Calculated properties

We ran r2SCAN+rVV10 shifted to the HSE06 gap on Ag3InGa2Se6 in I-4, tetragonal and found that its refractive index at 589 nm (across c) is 3.00 and its refractive index at 589 nm (along c) is 2.87.
When NbVO4 in P21/c is calculated with r2SCAN+U shifted to the HSE06 gap, the refractive index at 589 nm (at 5° from c) is 2.38, the refractive index at 589 nm (along b) is 2.49 and the refractive index at 589 nm (nearly perpendicular to the bc plane) is 2.59.
We ran r2SCAN+rVV10 shifted to the HSE06 gap on RbBa2USe5 in Immm and found that its refractive index at 589 nm (along a) is 2.86, its refractive index at 589 nm (along b) is 2.80 and its refractive index at 589 nm (along c) is 2.86.
We ran r2SCAN shifted to the HSE06 gap on Ba5Tm8Zn4O21 in I4/m, tetragonal and found that its refractive index at 589 nm (across c) is 2.01 and its refractive index at 589 nm (along c) is 2.00.
We ran r2SCAN+rVV10 shifted to the HSE06 gap on C2H2F3NO in P212121, orthorhombic and found that its refractive index at 589 nm (along a) is 1.57, its refractive index at 589 nm (along b) is 1.47 and its refractive index at 589 nm (along c) is 1.42.
We ran r2SCAN+rVV10 shifted to the HSE06 gap on FrTaBr6 in C2/c, monoclinic and found that its refractive index at 589 nm (nearly perpendicular to the ab plane) is 2.26, its refractive index at 589 nm (along b) is 2.30 and its refractive index at 589 nm (at 8° from a) is 2.32.
We ran r2SCAN shifted to the HSE06 gap on SrV2O6 (strontium metavanadate) in P-31m, trigonal and found that its refractive index at 589 nm (across c) is 2.62 and its refractive index at 589 nm (along c) is 2.32.
We ran r2SCAN+rVV10 shifted to the HSE06 gap on C12H12Br2N2Zn in P-1 and found that its refractive index at 589 nm (at 38° from a) is 1.69, its refractive index at 589 nm (at 38° from c) is 1.81 and its refractive index at 589 nm (at 52° from b) is 1.88.
When Gd2H2I3Cl in P3m1 is calculated with r2SCAN+rVV10 shifted to the HSE06 gap, the refractive index at 589 nm (across c) is 2.24 and the refractive index at 589 nm (along c) is 2.19.
When CoCN2 in P63/mmc is calculated with r2SCAN shifted to the HSE06 gap, the refractive index at 589 nm (across c) is 2.07 and the refractive index at 589 nm (along c) is 3.09.
We ran r2SCAN+rVV10 shifted to the HSE06 gap on NaOH·4H2O in C2, monoclinic and found that its refractive index at 589 nm (at 21° from c) is 1.42, its refractive index at 589 nm (at 47° from a) is 1.43 and its refractive index at 589 nm (along b) is 1.44.
When Pb3Mn5V2O16 in P-3m1, trigonal is calculated with r2SCAN+U shifted to the HSE06 gap, the refractive index at 589 nm (across c) is 2.96 and the refractive index at 589 nm (along c) is 3.05.
We ran r2SCAN+rVV10 shifted to the HSE06 gap on C15H12O7 in P-1, triclinic and found that its refractive index at 589 nm (at 35° from b) is 1.57, its refractive index at 589 nm (at 15° from c) is 1.80 and its refractive index at 589 nm (nearly perpendicular to the bc plane) is 1.95.
We ran r2SCAN+rVV10 shifted to the HSE06 gap on Cu2MgSnTe4 in I-4, tetragonal and found that its refractive index at 589 nm (across c) is 2.76 and its refractive index at 589 nm (along c) is 2.71.
When KPb2UCl8 in P2/m, monoclinic is calculated with r2SCAN+U shifted to the HSE06 gap, the refractive index at 589 nm (at 44° from c) is 1.88, the refractive index at 589 nm (at 44° from a) is 1.93 and the refractive index at 589 nm (along b) is 1.94.
We ran r2SCAN shifted to the HSE06 gap on Ca2CoH5 in I4mm and found that its refractive index at 589 nm (across c) is 2.78 and its refractive index at 589 nm (along c) is 2.31.